Simulation summary

Task: estimate the r2SCAN meta-GGA result for Mg2ZrIn4 [I4/mmm].
Answer: electric field gradient Vzz at Mg -1.66 ×10²¹ V/m², EFG asymmetry parameter η at the Mg site 0.36, Mg quadrupolar coupling constant CQ (absolute value) 8.00 MHz, highest nuclear quadrupole resonance frequency of magnesium 2.34 MHz, electric field gradient Vzz at In -16.9 ×10²¹ V/m² and EFG asymmetry parameter η at the In site 0.54